First-principles data

LaAgNb2O7 (I-4m2) was studied in r²SCAN, where its Pugh's ratio B/G equals 3.60, its speed of sound (longitudinal) equals 5.18 km s⁻¹, its S-wave velocity V_S equals 2.33 km s⁻¹, its average elastic wave velocity v_m equals 2.63 km s⁻¹, its Debye temperature equals 319 K and its minimum phonon thermal conductivity equals 0.91 W/m-K.
orthorhombic Y2Rh2Ir3B4 (Fmmm, orthorhombic) was studied in r²SCAN (remark: metallic, and in good metals electrons carry most of the heat), where its Pugh's ratio B/G equals 2.02, its speed of sound (longitudinal) equals 5.75 km s⁻¹, its S-wave velocity V_S equals 3.14 km s⁻¹, its average elastic wave velocity v_m equals 3.50 km s⁻¹, its Debye temperature equals 436 K and its minimum phonon thermal conductivity equals 1.2 W/m-K.
hexagonal Ti5Si (P-62m, hexagonal) was studied in r²SCAN (remark: metallic, and in good metals electrons carry most of the heat), where its Pugh's ratio B/G equals 2.25, its speed of sound (longitudinal) equals 6.74 km s⁻¹, its S-wave velocity V_S equals 3.56 km s⁻¹, its average elastic wave velocity v_m equals 3.98 km s⁻¹, its Debye temperature equals 469 K and its minimum phonon thermal conductivity equals 1.2 W/m-K.
Within r2SCAN+rVV10, tetragonal BaLaMn2Se5 (P4/mmm, tetragonal) (remark: metallic, and in good metals electrons carry most of the heat) is found to have a Pugh's ratio B/G of 3.14, a speed of sound (longitudinal) of 3.70 km s⁻¹, a S-wave velocity V_S of 1.75 km s⁻¹, an average elastic wave velocity v_m of 1.97 km s⁻¹, a Debye temperature of 197 K and a minimum phonon thermal conductivity of 0.45 W/m-K.
monoclinic Hf2Co4Ga3 (C2/m, monoclinic) was studied in r²SCAN (remark: metallic, and in good metals electrons carry most of the heat), where its Pugh's ratio B/G equals 2.09, its speed of sound (longitudinal) equals 4.80 km s⁻¹, its S-wave velocity V_S equals 2.59 km s⁻¹, its average elastic wave velocity v_m equals 2.90 km s⁻¹, its Debye temperature equals 358 K and its minimum phonon thermal conductivity equals 0.96 W/m-K.
monoclinic Y4FeAu (C2/c, monoclinic) was studied in r²SCAN (remark: metallic, and in good metals electrons carry most of the heat), where its Pugh's ratio B/G equals 3.53, its speed of sound (longitudinal) equals 3.22 km s⁻¹, its S-wave velocity V_S equals 1.46 km s⁻¹, its average elastic wave velocity v_m equals 1.65 km s⁻¹, its Debye temperature equals 164 K and its minimum phonon thermal conductivity equals 0.38 W/m-K.
tetragonal CsAgBr2 (P4/nmm, tetragonal) was studied in r2SCAN+rVV10, where its Pugh's ratio B/G equals 3.72, its speed of sound (longitudinal) equals 2.36 km s⁻¹, its S-wave velocity V_S equals 1.05 km s⁻¹, its average elastic wave velocity v_m equals 1.19 km s⁻¹, its Debye temperature equals 108 K and its minimum phonon thermal conductivity equals 0.23 W/m-K.
triclinic As2Se3 (P-1, triclinic) was studied in r2SCAN+rVV10, where its Pugh's ratio B/G equals 2.54, its speed of sound (longitudinal) equals 2.32 km s⁻¹, its S-wave velocity V_S equals 1.18 km s⁻¹, its average elastic wave velocity v_m equals 1.32 km s⁻¹, its Debye temperature equals 130 K and its minimum phonon thermal conductivity equals 0.28 W/m-K. As measured, As2Se3 (amorphous) has a longitudinal speed of sound of 2.25 km/s, a transverse speed of sound of 1.29 km/s (290 K) and a Debye temperature of 350 K (calorimetric, glass, from Cp-T curves up to Tg, ±50 K, heat capacity curves).
orthorhombic Sc4RhCu3 (Pmmm, orthorhombic) was studied in r²SCAN (remark: metallic, and in good metals electrons carry most of the heat), where its Pugh's ratio B/G equals 2.56, its speed of sound (longitudinal) equals 5.28 km s⁻¹, its S-wave velocity V_S equals 2.67 km s⁻¹, its average elastic wave velocity v_m equals 3.00 km s⁻¹, its Debye temperature equals 348 K and its minimum phonon thermal conductivity equals 0.90 W/m-K.
orthorhombic Ag2SbAsSe4 (Imma, orthorhombic) was studied in r²SCAN (remark: metallic, and in good metals electrons carry most of the heat), where its Pugh's ratio B/G equals 2.82, its speed of sound (longitudinal) equals 3.84 km s⁻¹, its S-wave velocity V_S equals 1.89 km s⁻¹, its average elastic wave velocity v_m equals 2.12 km s⁻¹, its Debye temperature equals 223 K and its minimum phonon thermal conductivity equals 0.53 W/m-K.
Within r²SCAN, cubic CaYZnAl (F-43m, cubic) (remark: metallic, and in good metals electrons carry most of the heat) is found to have a Pugh's ratio B/G of 1.44, a speed of sound (longitudinal) of 5.10 km s⁻¹, a S-wave velocity V_S of 3.06 km s⁻¹, an average elastic wave velocity v_m of 3.38 km s⁻¹, a Debye temperature of 349 K and a minimum phonon thermal conductivity of 0.75 W/m-K.
Within r2SCAN+rVV10, tetragonal Li2SrSiTe4 (I-42m, tetragonal) is found to have a Pugh's ratio B/G of 1.95, a speed of sound (longitudinal) of 3.38 km s⁻¹, a S-wave velocity V_S of 1.87 km s⁻¹, an average elastic wave velocity v_m of 2.08 km s⁻¹, a Debye temperature of 200 K and a minimum phonon thermal conductivity of 0.41 W/m-K.
Within r²SCAN, hexagonal Mg3Pt2AuGa3 (P-62m, hexagonal) (remark: metallic, and in good metals electrons carry most of the heat) is found to have a Pugh's ratio B/G of 2.74, a speed of sound (longitudinal) of 3.88 km s⁻¹, a S-wave velocity V_S of 1.92 km s⁻¹, an average elastic wave velocity v_m of 2.16 km s⁻¹, a Debye temperature of 250 K and a minimum phonon thermal conductivity of 0.65 W/m-K.
hexagonal Sc3Ru3As2P (P-62m, hexagonal) was studied in r²SCAN (remark: metallic, and in good metals electrons carry most of the heat), where its Pugh's ratio B/G equals 1.73, its speed of sound (longitudinal) equals 6.44 km s⁻¹, its S-wave velocity V_S equals 3.68 km s⁻¹, its average elastic wave velocity v_m equals 4.09 km s⁻¹, its Debye temperature equals 486 K and its minimum phonon thermal conductivity equals 1.2 W/m-K.
alpha-Ca3N2 was studied in r²SCAN, where its Pugh's ratio B/G equals 2.02, its speed of sound (longitudinal) equals 6.75 km s⁻¹, its S-wave velocity V_S equals 3.69 km s⁻¹, its average elastic wave velocity v_m equals 4.11 km s⁻¹, its Debye temperature equals 463 K and its minimum phonon thermal conductivity equals 1.1 W/m-K.
monoclinic Ba3Rh4In2 (C2/m, monoclinic) was studied in r²SCAN (remark: metallic, and in good metals electrons carry most of the heat), where its Pugh's ratio B/G equals 2.98, its speed of sound (longitudinal) equals 3.42 km s⁻¹, its S-wave velocity V_S equals 1.64 km s⁻¹, its average elastic wave velocity v_m equals 1.85 km s⁻¹, its Debye temperature equals 186 K and its minimum phonon thermal conductivity equals 0.42 W/m-K.
Within r²SCAN, Sr2CuO2F2 (I4/mmm) is found to have a Pugh's ratio B/G of 1.96, a speed of sound (longitudinal) of 5.80 km s⁻¹, a S-wave velocity V_S of 3.20 km s⁻¹, an average elastic wave velocity v_m of 3.56 km s⁻¹, a Debye temperature of 436 K and a minimum phonon thermal conductivity of 1.1 W/m-K.
Within r²SCAN, tetragonal Ca2CoAgN (P4/mmm, tetragonal) (remark: metallic, and in good metals electrons carry most of the heat) is found to have a Pugh's ratio B/G of 1.77, a speed of sound (longitudinal) of 5.26 km s⁻¹, a S-wave velocity V_S of 2.98 km s⁻¹, an average elastic wave velocity v_m of 3.32 km s⁻¹, a Debye temperature of 376 K and a minimum phonon thermal conductivity of 0.90 W/m-K.
hexagonal La3IrAl3Sn2 (P-62m, hexagonal) was studied in r²SCAN (remark: metallic, and in good metals electrons carry most of the heat), where its Pugh's ratio B/G equals 1.69, its speed of sound (longitudinal) equals 4.35 km s⁻¹, its S-wave velocity V_S equals 2.50 km s⁻¹, its average elastic wave velocity v_m equals 2.78 km s⁻¹, its Debye temperature equals 284 K and its minimum phonon thermal conductivity equals 0.61 W/m-K.
monoclinic Ca3Ge2As4 (P2_1/c, monoclinic) was studied in r²SCAN, where its Pugh's ratio B/G equals 1.41, its speed of sound (longitudinal) equals 4.84 km s⁻¹, its S-wave velocity V_S equals 2.92 km s⁻¹, its average elastic wave velocity v_m equals 3.23 km s⁻¹, its Debye temperature equals 331 K and its minimum phonon thermal conductivity equals 0.70 W/m-K.
Within r²SCAN, YCo2NiGa4 (R-3m) (remark: metallic, and in good metals electrons carry most of the heat) is found to have a Pugh's ratio B/G of 1.82, a speed of sound (longitudinal) of 5.07 km s⁻¹, a S-wave velocity V_S of 2.86 km s⁻¹, an average elastic wave velocity v_m of 3.18 km s⁻¹, a Debye temperature of 383 K and a minimum phonon thermal conductivity of 0.98 W/m-K.
Within r2SCAN+rVV10, tetragonal Ba2Sr2Bi2O (I4/mmm, tetragonal) is found to have a Pugh's ratio B/G of 1.55, a speed of sound (longitudinal) of 3.47 km s⁻¹, a S-wave velocity V_S of 2.04 km s⁻¹, an average elastic wave velocity v_m of 2.26 km s⁻¹, a Debye temperature of 209 K and a minimum phonon thermal conductivity of 0.40 W/m-K.
Within r²SCAN, Y2RuRhAl (Imm2) (remark: metallic, and in good metals electrons carry most of the heat) is found to have a Pugh's ratio B/G of 3.03, a speed of sound (longitudinal) of 4.93 km s⁻¹, a S-wave velocity V_S of 2.36 km s⁻¹, an average elastic wave velocity v_m of 2.65 km s⁻¹, a Debye temperature of 291 K and a minimum phonon thermal conductivity of 0.73 W/m-K.
Within r²SCAN, tetragonal Y2PdPt3Ga4 (P-4m2, tetragonal) (remark: metallic, and in good metals electrons carry most of the heat) is found to have a Pugh's ratio B/G of 5.64, a speed of sound (longitudinal) of 4.01 km s⁻¹, a S-wave velocity V_S of 1.52 km s⁻¹, an average elastic wave velocity v_m of 1.72 km s⁻¹, a Debye temperature of 195 K and a minimum phonon thermal conductivity of 0.56 W/m-K.